Simulation summary

1. KDy(SeO4)2 (P-3): r2SCAN meta-GGA n-type DOS effective mass 0.60 m_e, conduction band effective density of states N_c at 300 K 1.2e+19 cm^-3, energy separation to the next conduction band 1.31 eV, effective mass (holes) 11 m_e, m_dh* 16 m_e, valence band effective density of states N_v at 300 K 1.6e+21 cm^-3
2. VAl10 (Fd-3m): r2SCAN meta-GGA phonon free energy F_ph(50 K) 46 meV atom⁻¹, phonon free energy F_ph(100 K) 44 meV atom⁻¹, phonon free energy F_ph(200 K) 33 meV atom⁻¹, phonon free energy F_ph(298 K) 12 meV atom⁻¹, phonon free energy F_ph(600 K) -92 meV atom⁻¹, phonon free energy F_ph(1000 K) -288 meV atom⁻¹
3. Pb2TiO4 (P4/nmm): r2SCAN+rVV10 largest site-resolved magnetic moment 0.12 μ_B, μ_0M_s 0.02 T, spin polarization ratio at the Fermi energy (absolute value) 29 %, ferromagnetic stabilization energy relative to the lowest competing magnetic order 10 meV per magnetic atom
4. magnesium zinc sulfide (MgZn2S3) (Imm2): r2SCAN meta-GGA magnesium phonon band centre 267 cm⁻¹, zinc phonon band centre 147 cm⁻¹, sulfur phonon band centre 263 cm⁻¹
5. copper indium gallium oxide (Cu2InGaO4) (P-3m1), holes: HSE06 with spin–orbit coupling thermoelectric power at 900 K and a carrier density of 1e+18 cm⁻³ 873 uV/K, thermoelectric power at 900 K and a carrier density of 1e+19 cm⁻³ 674 uV/K, thermoelectric power at 900 K and a carrier density of 1e+20 cm⁻³ 476 uV/K, thermoelectric power at 900 K and a carrier density of 1e+21 cm⁻³ 276 uV/K
6. NdRh2B2C (I4/mmm), (1 1 2) surface, B termination above NdRh2C: r2SCAN meta-GGA electron work function 4.09 eV
7. Lu2GeI2 (R-3m): r2SCAN+rVV10 distance to the convex hull 0.0 meV atom⁻¹, energy of cohesion 4.55 eV per atom, crystallographic density D_x 7.34 g/cm^3, spin-orbit-corrected formation energy per atom -1.311 eV per atom
8. barium nickel ruthenium arsenide (BaNiRuAs2) (I-4m2): r2SCAN meta-GGA (remark: metallic, and in good metals electrons carry most of the heat) bulk-to-shear modulus ratio 2.19, longitudinal sound velocity v_L 4.05 km/s, transverse wave speed c_T 2.16 km/s, average sound velocity 2.41 km/s, Debye temperature 261 K, minimum phonon thermal conductivity 0.62 W/(m·K)